First-principles data

rutile GeO2 (P42/mnm)
functional: DFT-r2SCAN
enthalpy of formation: -1.82 eV per atom
lab value: formation enthalpy = -580 kJ/mol (α, tetragonal)

LiBiO2 (Ibam, No. 72)
functional: DFT-r2SCAN
clamped-ion permittivity ε∞ computed with the r2SCAN functional: 4.75

Cs3C8 (P-6m2, No. 187), (0001) face, same orientation, cut at a different position
functional: r2SCAN+rVV10
vacuum work function: 1.94 eV

TaNbO5 (Pm), neutral Nb-on-Ta antisite, 28-atom cell
functional: DFT-PBEsol
mean outward displacement of first-shell atoms from the defect site: 0.002 Å
maximum host-atom displacement Δr_max: 0.027 Å

Cs2O (P21/c)
functional: DFT-r2SCAN
crystallographic density Dx: 5.05 g/cm^3
energy of cohesion: 2.45 eV per atom
lab value: Cs2O (R-3m): density = 4.65 g/cm³; Cs2O (hexagonal, R-3m): cohesive energy = 2.4995 eV per atom (0 K)

corundum-type Co2O3
functional: r2SCAN+U+rVV10
magnetic moment per atom: 0.00 μB per atom

rock-salt ZrC, (001) in-plane biaxial strain of +2.25%, no out-of-plane cell relaxation
functional: DFT-r2SCAN
c-axis resistivity–mean free path product: 34.09 10⁻¹⁶ Ω m²
strain energy per atom: 22.29 meV atom⁻¹
average in-plane normal stress (+ tensile, − compressive): 11.42 GPa

CsSrBiO3 (P-3m1, No. 164)
functional: DFT-r2SCAN
enthalpy of formation: -1.98 eV per atom